r²SCAN+U run on monoclinic Sr2CoRuO6 in C2/m finished: largest spin moment within a sphere = 2.92 μB
DFT-r2SCAN run on V12Cr in R-3m finished: field gradient Vzz (Cr) = 3.43 ×10²¹ V/m², field gradient's asymmetry (Cr) = 0.00, quadrupole coupling size (Cr) = 12.4 MHz, highest NQR line (Cr) = 6.22 MHz
vdW-DF3-opt2 run on monoclinic Sc2InGaN4 in C2/m finished: formation energy = -1.03 eV per atom
DFT-r2SCAN run on triclinic Ag2CdZn3Ga2S8 in P1 finished: powder d = 7.38 pm/V, largest d with pump and harmonic polarised alike = 15.5 pm/V, Miller ratio = 0.069 pm/V
r²SCAN+rVV10 run on orthorhombic GaSb3Se6 in Cmc2_1 finished: field gradient Vzz (Ga) = 3.07 ×10²¹ V/m², field gradient's asymmetry (Ga) = 0.22, quadrupole coupling size (Ga) = 12.7 MHz, highest NQR line (Ga) = 6.41 MHz
r²SCAN+rVV10 and r²SCAN run on K3OBr in Pm-3m finished: strongest infrared line = 270 cm-1, strongest infrared line's intensity = 874 km/mol, total infrared intensity = 1250 km/mol, highest polar longitudinal frequency = 346 cm-1
DFT-r2SCAN run on tetragonal Ti2CoNi in P4/mmm finished: formation energy = -0.36 eV per atom
r²SCAN+rVV10 with HSE06 band edges run on MgGeP2 (101) [I-42d] with an AgGaS2 (101) [I-42d] overlayer, fit 2 (remark: this method missed its lab check) finished: valence offset (film less substrate) = -0.47 eV
r²SCAN+U shifted to the HSE06 gap run on triclinic Bi25FeO39 in P1 finished: refractive index at long wavelengths = 2.35, electronic permittivity = 5.51, refractive index at 589 nm = 2.45, birefringence at long wavelengths = 0.007, birefringence at 589 nm = 0.010, Abbe number = 17
r²SCAN and r²SCAN+rVV10 run on Ba2ZrSe4 in I4/mmm finished: static dielectric constant = 49.1
r²SCAN+rVV10 run on Li3N (10-10) [P6/mmm]/Mg3BN3 (10-10) [P6_3/mmc] interface finished: work of separation = 1.16 J/m², shortest distance across = 1.96 Å, interface dipole = -0.291 eV
DFT-r2SCAN run on tetragonal CaFe2Al2B in P4/mmm finished: quadrupole coupling size (B) = 1.64 MHz, highest NQR line (B) = 0.819 MHz
r²SCAN+rVV10 run on MnPSe3 in R-3, at 300 K finished: median free path (heat carriers) = 39 nm, median speed (heat carriers) = 2.2 km/s, median lifetime (heat carriers) = 13 ps
DFT-PBEsol run on tetragonal Cs3RbN6Cl2 in P4 (remark: without LO-TO splitting) finished: highest zone-center phonon frequency = 2099 cm⁻¹
r²SCAN+rVV10 with HSE06 band edges run on monoclinic Rb3Ac2BiS6 in C2/m, zirconium replacing actinium (ZrAc), optimal growth conditions for forming the defect (remark: further charges may be stable) finished: formation energy with Fermi level at valence band top (charge +1) = -1.52 eV, formation energy with Fermi level at valence band top (charge 0) = 1.43 eV, formation energy with Fermi level at valence band top (charge -1) = 4.43 eV, formation energy with Fermi level at valence band top (charge -2) = 7.42 eV, formation energy with Fermi level at valence band top (charge -3) = 10.62 eV
r²SCAN+rVV10 run on monoclinic C5H10N2O6 in P2_1 finished: electrons per atom (filled shells, N 2p) = 4.2, band centre from the valence band top (filled shells, N 2p) = -4.54 eV
DFT-r2SCAN run on tetragonal Mg3Au4Al in P4/mmm finished: bulk modulus = 102 GPa
DFT-r2SCAN run on orthorhombic ScRhIn in Cmcm finished: plasma frequency = 3.88 eV, rms Fermi velocity = 4.42 ×10⁵ m/s, resistivity times mean free path = 15.9 ×10⁻¹⁶ Ω m², lowest plasma frequency = 3.55 eV, highest plasma frequency = 4.07 eV, resistivity times mean free path along best axis = 14.5 ×10⁻¹⁶ Ω m²
DFT-r2SCAN run on SnO2 in P42/mnm, Ar migration by the interstitial mechanism, rutile, charge 0 finished: migration barrier (along [0 0 1]) = 0.24 eV, upper bound on the migration barrier (in all three dimensions) = 2.17 eV
DFT (LDA) run on Sc2ZrO in P63/mmc (remark: doubtful: it includes the strain energy of another functional's geometry) finished: formation energy = -1.69 eV per atom
r²SCAN+U run on hexagonal CsPu3F9 in P-6m2 finished: nearest neighbours (Pu–F) = 2.29 Å, nearest neighbours (Cs–F) = 3.36 Å
PBEsol+SOC run on α-MoB2 in P6/mmm finished: density of states within about 0.4 eV of the Fermi level = 0.499 states/eV per atom
DFT-HSE06 run on monoclinic CsRbReS4 in P2_1/m finished: sizes of the largest moments within atomic spheres (Re) = 0.45 μB
r²SCAN with HSE06 band edges run on TiAs2O7 in C2/c, As on Ti's site, in the growth that favours it most (remark: further charges may be stable) finished: formation energy with Fermi level at valence band top (charge +1) = -2.02 eV, formation energy with Fermi level at valence band top (charge 0) = 1.34 eV, formation energy with Fermi level at valence band top (charge -1) = 4.53 eV
DFT-r2SCAN run on MoMn2GaN in P4/mmm finished: plasma frequency = 2.51 eV, rms Fermi velocity = 3.15 ×10⁵ m/s, resistivity times mean free path = 26.4 ×10⁻¹⁶ Ω m², lowest plasma frequency = 2.18 eV, highest plasma frequency = 2.66 eV, resistivity times mean free path along best axis = 23.9 ×10⁻¹⁶ Ω m²
DFT-HSE06 run on monoclinic LiSr2CeTe4 in P2/m finished: computed band gap = 1.63 eV
r²SCAN+U run on SrMnWO6 in P-1 finished: net magnetic moment = 0.00 μB per atom
r²SCAN+rVV10 run on triclinic C20H24N6NiO4 in P-1 finished: field gradient Vzz (Ni) = -10.3 ×10²¹ V/m², field gradient's asymmetry (Ni) = 0.71, quadrupole coupling size (Ni) = 40.5 MHz, highest NQR line (Ni) = 21.9 MHz
DFT-HSE06 run on Ba2TlSbO6 in I4/m, at 8 GPa (remark: without LO-TO splitting) finished: highest zone-center phonon frequency = 787 cm⁻¹
DFT-r2SCAN run on orthorhombic Mg2Pd8Se in Immm finished: mean interband ε2 from 800 to 2500 nm = 40
DFT-r2SCAN run on orthorhombic BiMg2O2(AsO4) in Cmcm finished: electrons per atom (filled shells, Bi 6s) = 1.7, band centre from the valence band top (filled shells, Bi 6s) = -7.84 eV, electrons per atom (filled shells, Bi 6p) = 1.4, band centre from the valence band top (filled shells, Bi 6p) = -2.73 eV, electrons per atom (filled shells, As 4s) = 0.5, band centre from the valence band top (filled shells, As 4s) = -8.20 eV
N12 run on Ru5Ga in Cmmm, on the lattice of Fe5Ga finished: density of states within about 0.2 eV of the Fermi level = 0.931 states/eV per atom